Calculated properties

r2SCAN+rVV10 shifted to the HSE06 gap predicts that CoVS3 (space group P21/m) has a static index of refraction (electronic only) of 4.13, an electronic dielectric constant of 17.1, a real part of the complex refractive index at 589 nm of 4.43, a zero-frequency electronic birefringence Δn(0) of 0.789, a birefringence (λ = 589 nm) of 0.898 and an optical absorption edge at 1 μm⁻¹ (direct transitions only) of 1.45 eV.

DFT-r2SCAN predicts that La₂Ni₃ZnSi₄ (space group P-4m2, #115) has a single-crystal elastic constant C11 of 224 GPa, a single-crystal elastic constant C12 of 54.5 GPa, a single-crystal elastic constant C13 of 89.1 GPa, a single-crystal elastic constant C33 of 191 GPa, a single-crystal elastic constant C44 of 93.2 GPa and a single-crystal elastic constant C66 of 53.6 GPa.

r2SCAN with HSE06 band edges predicts that Ga on the N site in zinc-blende gallium nitride (space group F-43m, #216) (remark: further charges may be stable) has a free-to-bound emission linewidth at room temperature (electron capture in charge state +2) of 0.40 eV.

DFT-PBEsol gives orthorhombic VIr (under uniaxial strain of -1.2% in the [010] direction) a minimum optical phonon frequency ω_min at the Γ point (imaginary modes negative) of 122.9 cm^-1.

r2SCAN with HSE06 band edges predicts that an As-for-O substitution in cubic yttrium oxide (space group Ia-3, #206) (at the chemical potential limit most favorable to the defect) (remark: further charges may be stable) has a defect formation energy with E_F halfway between the VBM and CBM of 3.27 eV.

r2SCAN+U+rVV10 gives TlMoCl₅ (space group P-1, #2) a μ_0M of 0.13 T.

r2SCAN+U predicts that Tl3Mg2VF9 (space group P-3m1) has an onset of opposite-spin states below the top of the valence band of 2.56 eV and an energy separation between the spin-up and spin-down conduction band minima of 0.08 eV.

DFT-HSE06 predicts that AgSbSe₂F₆ (space group C2/c, #15) has a computed direct band gap of 2.78 eV, a computed E_g^SOC of 2.75 eV and a computed direct band gap with SOC of 2.75 eV.

r2SCAN+rVV10 gives amorphous Y71Si29 oxide (remark: a learned potential made the glass) a minimum thermal conductivity at room temperature (Cahill-Pohl model) of 1.0 W/(m K), a κ_min (Cahill-Pohl, high-T limit) of 1.2 W/(m K), a v_L of 5.75 km s⁻¹ and a shear wave velocity of 3.00 km s⁻¹.

DFT-r2SCAN predicts that Eu(OH)Cl (space group P6₃mc, #186) has an O–H nearest-neighbor distance of 0.97 Å, a Eu–O nearest-neighbor distance of 2.46 Å and a H–Cl nearest-neighbor distance of 2.77 Å.

DFT-r2SCAN predicts that perovskite copper selenite has a K_0 of 56 GPa.

HSE12s gives CsNaPdH₂ (space group I4mm, #107) (+0.75% biaxial strain parallel to (001)) a computed minimum vertical band gap of 1.611 eV.

DFT-r2SCAN predicts that IrGaGe (space group C2/m, #12) has a computed energy band gap of 0.00 eV.

DFT-PBEsol gives AgCuMgSiTe₄ (space group I-4, #82) an E_form of -0.23 eV per atom.

r2SCAN with spin–orbit coupling gives Hg₄ZnTe₅ (space group R3m, #160) (remark: The undoped crystal's own electrons and holes change the coefficient by 10 μV/K or more up to 10¹⁹ per cm³ at 300 K, up to 10¹⁹ at 600 K and up to 10²⁰ at 900 K, and the second set's often at heavier doping and lower temperature too. Those values, of which some even have their sign reversed, hang on the overlap, and on giving electrons and holes the same relaxation time. r2SCAN can close a real gap) a Seebeck coefficient S_a of the undoped material at room temperature of -40 uV/K, a Seebeck coefficient S_a of the undoped material at 600 K of -49 uV/K and a Seebeck coefficient S_a of the undoped material at 900 K of -50 uV/K.

r2SCAN+rVV10 with HSE06 band edges predicts that 1L-HfSSe/1L-ZrSe₂ (remark: this method failed a lab check: barrier for holes) has a valence-band offset (ZrSe₂ minus HfSSe) of 0.220 eV.